Simulation summary

Q: What does r2SCAN+rVV10 give for the Co2FeAl(111)/BAs(111)B interface (remark: this method failed a lab check: work of separation)?
A: The work of separation is 3.42 J/m².